The (001) surface of TiMnO4 (space group P2/c) (4.9 Å film) was studied in HISS (remark: not the ground state), where its theoretical band gap equals 2.91 eV.
The 4f7/2 core orbital of tantalum in Li4Ta3NbO12 (space group R3) was studied in HSE, where its binding energy relative to the valence band maximum equals 22.35 eV.
TiRu3B (space group Pm-3m) was studied in r²SCAN, where its volume per atom equals 13.1 Å³/atom.
Within r²SCAN, Fe82P5Si8Zr5 amorphous alloy (remark: a learned potential made the glass; this method failed its lab check) is found to have a κ_L(300 K) of 0.84 W/(m·K).
CaIr3Ge2 (space group P6/mmm) was studied in r²SCAN, where its ΔE_f equals -0.56 eV per atom.
CaRuGe2 (space group P21/m) was studied in r²SCAN, where its elastic stiffness constant C11 equals 177 GPa, its elastic stiffness constant C12 equals 62.5 GPa, its elastic stiffness constant C13 equals 66.9 GPa, its elastic stiffness constant C22 equals 114 GPa, its elastic stiffness constant C23 equals 86.6 GPa and its elastic stiffness constant C33 equals 156 GPa.
Within r2SCAN+U, Na3CoIn3O8 (space group R-3m) is found to have a formation energy relative to the convex hull of 51 meV per atom and a density of 5.32 g/cm3.
CuInF6 (space group R-3) (calculated at 600 K) was studied in r²SCAN, where its κ_L equals 3.5 W/(m·K), its isotopically pure κ_ph equals 3.5 W/(m·K), its lattice thermal conductivity at a grain size of 100 nm equals 2.8 W/(m·K), its phononic thermal diffusivity equals 1.1 mm²/s, its volumetric specific heat at constant volume equals 3.16 MJ/(m³ K) and its heat-capacity-weighted anharmonic phonon linewidth as a percentage of frequency equals 5.7.
a (10-11)-oriented Fe8Si surface (space group R-3) was studied in r²SCAN, where its γ_surf equals 2.42 J/m^2.
K2Na2SiO4 (space group C2/m) was studied in DD-r2SCANH, where its theoretical band gap equals 3.14 eV.
Within r2SCAN+rVV10, Ba2BiInTe5 (space group Cmc21) is found to have a distance between the nearest indium and tellurium atoms of 2.76 angstrom, a distance between the nearest bismuth and tellurium atoms of 2.95 angstrom and a distance between the nearest barium and tellurium atoms of 3.48 angstrom.
The (100) surface of Y(NO3)3 (space group P21/c) (ending in O over O and N) was studied in r2SCAN+rVV10, where its cleavage energy equals 15.5 meV/Å^2 and its mean in-plane tensile surface stress equals 0.0 N/m.
Within r²SCAN, Sc3Pt2Ga3 (space group P-62m) is found to have an imaginary part of the dielectric constant due to interband transitions at 0.5 eV of 62, an imaginary part of the dielectric constant due to interband transitions at 0.75 eV of 43, an imaginary part of the dielectric constant due to interband transitions at 1 eV of 55, an imaginary part of the dielectric constant due to interband transitions at 1.25 eV of 43, an imaginary part of the dielectric constant due to interband transitions at 1.5 eV of 29 and an imaginary part of the dielectric constant due to interband transitions at 2 eV of 18.
A neutral Co vacancy in MnCoGe (space group P31m) (27-atom cell) was studied in vdW-DF2, where its electronic DOS in a window of about ±0.4 eV centered on the Fermi energy equals 0.746 states/eV per atom, its near-E_F spin polarization equals -18.90 %, its total magnetic moment per cell equals 31.65 μ_B and its largest local magnetic moment (spin contribution) equals 2.990 μ_B.
Y2NiGe3 (space group P6/mmm) was studied in r²SCAN, where its G-modulus equals 65.2 GPa, its Young's modulus equals 160 GPa, its negative ratio of transverse to axial strain equals 0.23, its density equals 6.42 g/cm3, its hydrostatic bulk modulus equals 95.2 GPa and its universal anisotropy factor A_U equals 0.21.
Ge2Sn4Se5Te (space group P3m1) was studied in SCAN0, where its theoretical direct band gap equals 1.154 eV.
Within vdW-DF2, MnCuCo4Sn2 (space group P4/mmm) (1/1 SL) (remark: doubtful: it relaxed to a cell whose proportions differ from the given one's by over 8%) is found to have a total magnetic moment per atom of 0.76 μB/atom.
BaLaSbO5 (space group C2/m) (spin-restricted) was studied in r²SCAN, where its density equals 6.31 g/cm3 and its cohesive energy equals 5.57 eV per atom.
Within PET-MAD-S 1.6 (machine-learned potential), ZnPt5 (space group C2/m) is found to have a lowest ω_opt(Γ) (< 0 if imaginary) of 56.08 cm⁻¹.
Within r2SCAN+rVV10, Ta2C(01-11) deposited on LaCd(110) is found to have a work per unit area to separate the interface into two free surfaces of 2.65 J/m^2, a shortest nearest-neighbor distance across the interface of 2.63 angstrom and a ΔΦ (film relative to the substrate) of 1.32 eV.
Within r²SCAN, hexagonal tantalum diboride is found to have a vibrational contribution to the free energy at 50 K of 85 meV per atom, a vibrational contribution to the free energy at 100 K of 84 meV per atom, a vibrational contribution to the free energy at 200 K of 76 meV per atom, a vibrational contribution to the free energy at 298 K of 62 meV per atom, a vibrational contribution to the free energy at 600 K of -11 meV per atom and a vibrational contribution to the free energy at 1000 K of -162 meV per atom.
NbSn2Se6 (space group C2/m) (at 2 GPa) was studied in rev-vdW-DF2, where its electronic DOS in a window of about ±0.2 eV centered on the Fermi energy equals 0.303 states/eV per atom.
Within r²SCAN, Ti6In2P (space group P-62m) is found to have a ρ × λ (worst axis) of 39.6 ×10⁻¹⁶ Ω m².
Within r²SCAN, Mg4Ir7P6 (space group Im-3m) is found to have a theoretical E_g (with SOC) of 0.00 eV.
Within PET-OMat-S (machine-learned potential), AgCo8 (space group I4/mmm) is found to have an elastic modulus C44 of 112.6 GPa, a Poisson's ratio (Voigt–Reuss–Hill average) of 0.293, a v_L (polycrystal) of 5.401 km s⁻¹, a polycrystalline transverse sound velocity of 2.921 km s⁻¹ and a Debye characteristic temperature from elastic data of 428.2 K.
Within r2SCAN+U, CaFeF5 (space group P21/c) is found to have a maximum atomic magnetic moment μ_max of 4.03 μ_B, a magnetisation μ_0M of 0.00 T and an energy of the lowest non-ferromagnetic order relative to the ferromagnetic state of -36 meV per magnetic atom.
RuI2Br (space group Ama2) was studied in r2SCAN+rVV10, where its modulus of the Ru atomic spin moment with SO coupling equals 0.70 μ_B and its total spin moment M_spin with spin–orbit coupling (SOC) equals 0.97 μB per formula unit.
Within r²SCAN, Zr2Ni2GeSi (space group P4mm) (on the lattice of Nb2Ni2GeSi) is found to have a phonon-induced electrical resistivity parallel to the basal plane at 300 K of 26.89 μΩ cm, a c-axis electron-phonon resistivity at 300 K of 29.28 μΩ cm, an e-ph coupling constant of 0.214 and a conduction-electron mean free path at 300 K of 8.803 nm.
Mg2Pd9Bi (space group P4/mmm) was studied in r²SCAN, where its distance between the nearest magnesium and palladium atoms equals 2.76 angstrom, its Pd–Pd nearest-neighbor distance equals 2.78 angstrom and its distance between the nearest palladium and bismuth atoms equals 2.82 angstrom.
Within r²SCAN, Mg3IrO5 (space group P-421m) (remark: the magnetic order is undecided) is found to have a total magnetic moment per atom of 0.00 μB/atom.
Within r²SCAN, crystalline V3AlN4 on an amorphous Al2O3 substrate, with 4.5 O/nm² at the interface (remark: a learned potential made the glass) is found to have a Φ_m of the separated electrode of 5.826 eV.
In2Se2S (space group C2/m) was studied in r2SCAN and r2SCAN+rVV10, where its max. polar LO freq. equals 331 cm⁻¹.